Calculated properties

r2SCAN+rVV10 predicts that Na2GeBr4 (space group Pbam) has a cell volume V of 385.0 Å³ and a number of formula units Z of 2. PET-OMAD-S+D3(BJ) (machine-learned potential) gives Sn4SSe7 (space group Pm) a cell volume of 277.4 Å³ and a number of formula units Z of 1. r²SCAN predicts that EuIr2As2 (space group P4/nmm) has a cell volume V of 183.3 Å³ and a number of atoms in the cell of 10. PBE predicts that CaMgAsI (space group Pmm2) has a conventional cell volume (4 atoms) of 149.2 Å³. r²SCAN gives Ba3LaSn4O12 (space group Im-3m) a conventional cell volume (40 atoms) of 575.6 Å³. OFR2 predicts that B3PAsSb (space group Imm2) has a unit cell volume of 172.7 Å³ and a number of atoms in the cell of 12. r²SCAN gives KNaSrCaI6 (space group R3) a cell volume V (hexagonal axes, 30 atoms) of 1318 Å³ and a volume per atom of 43.92 Å³. r2SCANh gives CdSe3I2 (space group P-1) a unit cell volume (12 atoms) of 439.4 Å³.